Calculated properties

When Sc3Ni2RuGa3 (#189) is calculated with DFT (r2SCAN), the mean Sc Bader volume is 10.8 Å³, the mean Ni Bader volume is 18.6 Å³, the mean Ru Bader volume is 20.1 Å³ and the mean Ga Bader volume is 17.3 Å³.
When C5H5NICl (#2) is calculated with r²SCAN+rVV10, the mean C Bader volume is 10.5 Å³, the mean H Bader volume is 5.3 Å³, the mean N Bader volume is 13.7 Å³, the mean I Bader volume is 54.2 Å³ and the mean Cl Bader volume is 30.8 Å³.
When MnRh3Zn3 (#166) is calculated with DFT (r2SCAN), the mean Mn Bader volume is 12.1 Å³, the mean Rh Bader volume is 18.0 Å³ and the mean Zn Bader volume is 12.7 Å³.
When Tl2LaAcSe4 (#10) is calculated with r²SCAN+rVV10, the mean Tl Bader volume is 32.6 Å³, the mean La Bader volume is 22.6 Å³, the mean Ac Bader volume is 25.8 Å³ and the mean Se Bader volume is 37.1 Å³.